Calculated properties

When the interface of InGaP (62.5% In) with InGaAs (6.25% In), pseudomorphic on In0.625Ga0.375P(001) is calculated with HSE06 + spin-orbit coupling, the electron barrier from the first layer into the second is -0.157 eV, the hole barrier from the first layer into the second is -0.475 eV, the calculated first layer's gap is 1.71 eV and the calculated second layer's gap is 1.08 eV.

When the interface of ZnMgSe (50% Zn) with magnesium selenide, pseudomorphic on InP(001) is calculated with HSE06 + spin-orbit coupling, the electron barrier from the first layer into the second is 0.260 eV, the hole barrier from the first layer into the second is 0.500 eV, the calculated first layer's gap is 2.76 eV and the calculated second layer's gap is 3.52 eV.

When the interface of AlAsSb (62.5% Sb) with GaAsSb (50% Sb), pseudomorphic on InP(001) is calculated with HSE06 + spin-orbit coupling, the electron barrier from the first layer into the second is -0.383 eV, the hole barrier from the first layer into the second is -0.289 eV, the calculated first layer's gap is 1.414 eV and the calculated second layer's gap is 0.741 eV.

When the interface of silicon with SiGe (65.625% Ge), pseudomorphic on Si(001) is calculated with HSE06 + spin-orbit coupling, the electron barrier from the first layer into the second is 0.234 eV, the hole barrier from the first layer into the second is -0.690 eV, the calculated first layer's gap is 1.12 eV and the calculated second layer's gap is 0.667 eV.

When the interface of AlGaAs (25% Al) with AlGaAs (31.25% Al), pseudomorphic on GaAs(110) is calculated with HSE06 + spin-orbit coupling, the electron barrier from the first layer into the second is 0.0580 eV, the hole barrier from the first layer into the second is 0.0369 eV, the calculated first layer's gap is 1.62 eV and the calculated second layer's gap is 1.72 eV.

When Si/Si0.34375Ge0.65625 on Ge(001) is calculated with HSE06 + spin-orbit coupling, the electron barrier from the first layer into the second is 0.589 eV, the hole barrier from the first layer into the second is -0.321 eV, the calculated first layer's gap is 0.469 eV and the calculated second layer's gap is 0.737 eV.

We ran a dielectric-dependent hybrid + spin-orbit coupling on the interface of K0.5Na0.5NbO3 with Sr0.5Ca0.5HfO3, pseudomorphic on Y0.5Bi0.5Sc0.5Lu0.5O3(001) (remark: this method failed a lab check: barrier for electrons) and found that its electron barrier from the first layer into the second is 2.991 eV.

We ran HSE06 + spin-orbit coupling on the interface of In0.875Al0.125As0.75Sb0.25 with InGaAs (81.25% In), pseudomorphic on AlSb(001) and found that its electron barrier from the first layer into the second is -0.194 eV, its hole barrier from the first layer into the second is 0.058 eV, its calculated first layer's gap is 0.250 eV and its calculated second layer's gap is 0.114 eV.

We ran HSE06 + spin-orbit coupling on the interface of ZnSSe (56.25% Se) with AlAs0.4375P0.3125Sb0.25, pseudomorphic on Ge(110) (remark: this method failed a lab check: barrier for electrons) and found that its electron barrier from the first layer into the second is 0.073 eV.

We ran HSE06 + spin-orbit coupling on the interface of aluminum antimonide with Al0.125Ga0.875As0.1875Sb0.8125, pseudomorphic on AlSb(001) and found that its electron barrier from the first layer into the second is -0.703 eV, its hole barrier from the first layer into the second is -0.419 eV, its calculated first layer's gap is 1.543 eV and its calculated second layer's gap is 0.421 eV.

We ran HSE06 + spin-orbit coupling on Al0.6875Ga0.3125As0.4375P0.5625/GaAs0.4375P0.5625 on In0.125Ga0.875P(001) and found that its electron barrier from the first layer into the second is 0.400 eV, its hole barrier from the first layer into the second is -0.388 eV, its calculated first layer's gap is 1.956 eV and its calculated second layer's gap is 1.968 eV.

We ran HSE06 + spin-orbit coupling on the interface of ZnCdSe (43.75% Zn) with Zn0.125Cd0.0625Mg0.8125S0.875Se0.125, pseudomorphic on InP(001) and found that its electron barrier from the first layer into the second is 1.00 eV, its hole barrier from the first layer into the second is 0.933 eV, its calculated first layer's gap is 1.68 eV and its calculated second layer's gap is 3.62 eV.

We ran a dielectric-dependent hybrid + spin-orbit coupling on the interface of β-Al0.5In0.25Ga1.25O3 with β-(Al0.75Ga0.25)2O3, pseudomorphic on β-Al0.5Ga1.5O3(−201) and found that its electron barrier from the first layer into the second is 0.963 eV, its calculated first layer's gap is 5.24 eV and its calculated second layer's gap is 6.79 eV.

When the interface of germanium with SiGe (28.125% Ge), pseudomorphic on Si0.90625Sn0.09375(001) is calculated with HSE06 + spin-orbit coupling, the electron barrier from the first layer into the second is -0.443 eV, the hole barrier from the first layer into the second is 0.666 eV, the calculated first layer's gap is 0.677 eV and the calculated second layer's gap is 0.900 eV.

When Ba0.5Sr0.5TiO3/BiAl0.75Y0.25O3 on KTaO3(001) is calculated with a dielectric-dependent hybrid + spin-orbit coupling (remark: this method failed a lab check: barrier for electrons), the electron barrier from the first layer into the second is 0.640 eV.

We ran a dielectric-dependent hybrid + spin-orbit coupling on the interface of β-Al1.25In0.25Ga0.5O3 with β-(Al0.125Ga0.875)2O3, pseudomorphic on β-Ga2O3(001) and found that its electron barrier from the first layer into the second is -0.473 eV, its calculated first layer's gap is 5.92 eV and its calculated second layer's gap is 5.23 eV.

When the interface of potassium niobate with bismuth indate, pseudomorphic on KNbO3(001) is calculated with a dielectric-dependent hybrid + spin-orbit coupling (remark: this method failed a lab check: barrier for electrons), the electron barrier from the first layer into the second is 1.363 eV.

When the interface of lead zirconate with lead hafnate, pseudomorphic on PbZrO3(001) is calculated with a dielectric-dependent hybrid + spin-orbit coupling (remark: this method failed a lab check: barrier for electrons), the electron barrier from the first layer into the second is -0.149 eV.

When the interface of InAsP (50% P) with InAlAs (50% In), pseudomorphic on InAs(001) is calculated with HSE06 + spin-orbit coupling, the electron barrier from the first layer into the second is 0.395 eV, the hole barrier from the first layer into the second is -0.020 eV, the calculated first layer's gap is 0.652 eV and the calculated second layer's gap is 1.027 eV.

We ran HSE06 + spin-orbit coupling on the interface of Zn0.4375Cd0.5625S0.0625Se0.9375 with cadmium sulfide, pseudomorphic on Hg0.5625Zn0.4375Se(001) and found that its electron barrier from the first layer into the second is -0.154 eV, its hole barrier from the first layer into the second is 0.518 eV, its calculated first layer's gap is 1.680 eV and its calculated second layer's gap is 2.044 eV.

When the interface of In0.8125Al0.1875As0.125P0.875 with In0.625Ga0.375As0.5P0.5, pseudomorphic on InP(001) is calculated with HSE06 + spin-orbit coupling, the electron barrier from the first layer into the second is -0.309 eV, the hole barrier from the first layer into the second is -0.284 eV, the calculated first layer's gap is 1.573 eV and the calculated second layer's gap is 0.980 eV.

We ran HSE06 + spin-orbit coupling on In0.375Al0.625P0.9375Sb0.0625/ZnS0.25Te0.75 on In0.3125Ga0.6875As(110) (remark: this method failed a lab check: barrier for electrons) and found that its electron barrier from the first layer into the second is 0.188 eV.

When Cd0.5625Mg0.4375S/Al0.1875Ga0.8125As0.75P0.25 on Ge(110) is calculated with HSE06 + spin-orbit coupling (remark: this method failed a lab check: barrier for electrons), the electron barrier from the first layer into the second is 0.427 eV.

When the interface of InGaP (18.75% In) with AlGaAs (56.25% Al), pseudomorphic on GaAs(001) is calculated with HSE06 + spin-orbit coupling, the electron barrier from the first layer into the second is 0.149 eV, the hole barrier from the first layer into the second is -0.041 eV, the calculated first layer's gap is 1.849 eV and the calculated second layer's gap is 1.956 eV.